DFT results

formula  space group  functional  remark  result
orthorhombic NaGaH4  Cmcm  r²SCAN  -  total magnetic moment per formula unit 0.00 μB
C12H10CuN12  P-1  rVV10  -  total spin moment 1.00 μB/formula unit
rhombohedral Sc3Ti3Zn7  R3m  r²SCAN  another spin order may be lower  magnetic moment per formula unit 5.49 μB
triclinic Li6V7O14  P-1  r²SCAN  another spin order may be lower  net moment per formula unit 1.00 μB
Cu2IBr3  Imm2  r²SCAN  the magnetic order is undecided  magnetic moment per formula unit 0.00 μB
monoclinic Y3Pt4Ge6  P21/m  r²SCAN  -  total magnetic moment per formula unit 0.00 μB
hexagonal ThNiAl  P-62m  r²SCAN  -  total spin moment per formula unit 0.00 μB
monoclinic ZnAl2SnN4  Pc  r²SCAN  -  magnetic moment per formula unit 0.00 μB